First-principles data

Calculations on K$_{3}$NaCd$_{2}$F$_{9}$ (space group P$\bar{3}$m1, #164) with r²SCAN yield a unit cell volume (Z = 1) of 241.3 Å³.
Calculations on Ta$_{5}$Se$_{2}$ (space group I4/mmm, #139) with r²SCAN+rVV10 yield a cell volume (Z = 2) of 262.9 Å³.
With PET-OMat-S (machine-learned potential), we obtain for Y$_{2}$PdMn$_{3}$Sn$_{4}$ (space group P$\bar{4}$m2, #115) a cell volume V of 219.8 Å³ and a number of formula units Z of 1.
With MACE-MPA-0 (machine-learned potential), we obtain for Al$_{3}$BAs$_{4}$ (space group P$\bar{4}$3m, #215) a volume of the unit cell (Z = 1) of 167.4 Å³ and a volume per atom of 20.92 Å³.
Calculations on RbK₄CuO₂S (space group P4/mmm, tetragonal) with r²SCAN yield a cell volume V (Z = 1) of 244.0 Å³.
With r²SCAN, we obtain for ZnGaSnSb$_{3}$ (space group Imm2, #44) a volume of the conventional unit cell (12 atoms) of 369.0 Å³.
With LDA, we obtain for ScIn$_{3}$O$_{6}$ (space group R3, #146) a volume of the conventional unit cell (hexagonal axes, Z = 3) of 364.9 Å³.
Calculations on La$_{2}$Ni (space group I4/mcm, #140) with HSE yield a volume of the conventional unit cell of 326.5 Å³ and a number of formula units Z of 4.
With r²SCAN+U, we obtain for MgZn$_{6}$V$_{12}$O$_{24}$ (space group P1, #1) a volume of the unit cell of 457.5 Å³ and a number of formula units Z of 1.
Calculations on rock-salt PbSe (space group Fm-3m) with SevenNet-l3i5 (machine-learned potential) yield a unit cell volume (8 atoms) of 240.7 Å³ and a volume per atom of 30.08 Å³.
Calculations on MgIn$_{2}$Se$_{4}$ (space group I$\bar{4}$2m, #121) with GGA-PBEsol yield a volume of the unit cell (Z = 2) of 388.5 Å³ and a volume per atom of 27.75 Å³.
Calculations on WTi4C5 (space group I4/m) with r²SCAN yield a cell volume (20 atoms) of 202.1 Å³.